DFT results

1. Al₄RhCaSi₂ (P4/mmm): PET-OMat-S (machine-learned potential) unit cell volume 145.2 Å³, number of formula units Z 1